When Hg2CdTe2S (Cmc21) is calculated with r²SCAN+rVV10, the cell volume V (Z = 4) is 749.8 Å³.

When Fe₃Ni (P6₃/mmc, No. 194) is calculated with r2SCAN, the cell volume V (Z = 2) is 94.32 Å³.

We ran rigid-ion Morse (force field) on orthorhombic tridymite (silica) (C222₁, No. 20) and found that its cell volume V is 364.5 Å³ and its number of formula units Z is 8.

We ran PET-OMat-S (machine-learned potential) on PdNiIn₃ (P3̄m1, No. 164) and found that its cell volume V (Z = 2) is 195.2 Å³.

When PdSiS₃ (C2/m, No. 12) is calculated with rVV10, the cell volume V is 424.1 Å³ and the number of atoms in the cell is 20.

When RbCdSbBr₃Cl₃ (P1, No. 1) is calculated with PET-OMat-S+D3(BJ) (machine-learned potential) (remark: doubtful: it relaxed to a cell whose proportions differ from the given one's by over 8%), the cell volume V is 299.3 Å³ and the number of formula units Z is 1.

When Hf₂RhIn (P4/mmm, No. 123) is calculated with r2SCAN, the cell volume V (Z = 1) is 76.96 Å³.

We ran r²SCAN+rVV10 on Mg₂Zn₃O₅ (Imm2, No. 44) and found that its cell volume V (20 atoms) is 234.3 Å³ and its volume per atom is 11.71 Å³.